We ran r²SCAN on LiHoGe (space group No. 189) and found that its volume of the unit cell is 179.7 Å³ and its number of formula units Z is 3.
We ran r2SCAN+U on HgMnTeO₆ (space group No. 150) and found that its cell volume is 320.2 Å³ and its number of formula units Z is 3.
We ran r²SCAN on NiV₁₁O₁₈ (space group No. 1) and found that its volume of the conventional unit cell (30 atoms) is 297.6 Å³.
When Au₅In (space group No. 12) is calculated with HSE06, the volume of the conventional unit cell (12 atoms) is 217.6 Å³ and the volume per atom is 18.13 Å³.
When zinc blende GaN (space group No. 216) is calculated with GFN1-xTB (tight binding), the cell volume V (Z = 4) is 103.3 Å³.
We ran PBE+D3(BJ) on WO3 (space group Cmcm) and found that its cell volume is 261.2 Å³ and its number of atoms in the cell is 16.
When K2NaTiOF5 (space group I4mm) is calculated with r²SCAN, the unit-cell volume is 286.4 Å³ and the number of atoms in the cell is 20.
When Pb2HgZnTe4 (space group Pmm2) is calculated with PET-OMAD-S (machine-learned potential) (remark: doubtful: it relaxed to a cell whose proportions differ from the given one's by over 8%), the unit cell volume is 292.0 Å³ and the number of formula units Z is 1.
We ran r2SCAN+D3(BJ)-ATM on AgGeNO (space group Pmc21) and found that its unit-cell volume is 117.3 Å³ and its number of atoms in the cell is 8.
When HgAsO3 (space group P-31m) is calculated with r²SCAN, the volume of the conventional unit cell (10 atoms) is 157.1 Å³.
We ran rSCAN on BaSrAuBi (space group F-43m) and found that its unit cell volume is 549.9 Å³ and its number of formula units Z is 4.
We ran MACE-MPA-0 (machine-learned potential) on SiSe₂ (space group No. 122) and found that its cell volume V (Z = 4) is 330.4 Å³ and its volume per atom is 27.53 Å³.
We ran r²SCAN on Mg₃AgAu (space group No. 221) and found that its unit cell volume (15 atoms) is 284.7 Å³.
When In4As3S (space group I-42m) is calculated with r2SCAN+rVV10, the unit-cell volume (16 atoms) is 458.1 Å³ and the volume per atom is 28.63 Å³.
We ran PBEsol on Au₂Ag₃ (space group No. 43) and found that its volume of the unit cell is 679.9 Å³, its number of atoms in the cell is 40 and its volume per atom is 17.00 Å³.
We ran HSE06 on Al₃BN₄ (space group No. 160) and found that its volume of the unit cell (hexagonal axes) is 222.7 Å³ and its number of atoms in the cell is 24.
We ran r²SCAN on Co₂In₂Si₃ (space group No. 164) and found that its cell volume V (Z = 11) is 1248 Å³.
We ran rVV10 on B2NP (space group Amm2) and found that its unit-cell volume (24 atoms) is 308.2 Å³.
We ran r²SCAN on Eu₂SiSe₄ (space group No. 4) and found that its unit-cell volume (14 atoms) is 383.2 Å³.
We ran MACE-MPA-0 (machine-learned potential) on Zn₇S₃Se₄ (space group No. 44) and found that its unit cell volume is 621.1 Å³, its number of formula units Z is 2 and its volume per atom is 22.18 Å³.
We ran r²SCAN on Ti₂IrAl₃ (space group No. 194) and found that its unit-cell volume (Z = 2) is 185.9 Å³.
When LaSCl (space group No. 216) is calculated with r2SCAN+rVV10, the conventional cell volume is 317.9 Å³ and the number of formula units Z is 4.
When RbAu (space group Pm-3m) is calculated with PBE, the cell volume V is 73.97 Å³, the number of atoms in the cell is 2 and the volume per atom is 36.99 Å³.
We ran r2SCAN+rVV10 on CsCu₂S₂ (space group No. 58) and found that its unit cell volume (10 atoms) is 221.8 Å³.